formula, symmetry, system, method, remark, result
Ti₂TaSi₆, No. 21, -, SCAN+rVV10, -, density of states within about 0.2 eV of the Fermi level 0.280 states/eV per atom
half-Heusler ScPtSb, No. 216, Vac_{Pt}, r2SCAN with HSE06 band edges, further charges may be stable, unpaired electrons (charge 0) 0.00; unpaired electrons (charge -1) 1
Sc₃MgRu₂, No. 123, -, r2SCAN, -, plasma energy 4.7 eV; root mean square Fermi speed 0.54 ×10⁶ m/s; coupling weighted logarithmic mean phonon energy 18 meV; coupling weighted root mean square phonon energy 22 meV; lambda times mean square phonon energy 120 meV²; phonon energy below which half of lambda lies 21 meV
Sc2SeS2, Immm, Fe on Sc's site, HSE06, -, transition level above valence band (0/-1) 0.84 eV; transition level below conduction band (0/-1) 1.29 eV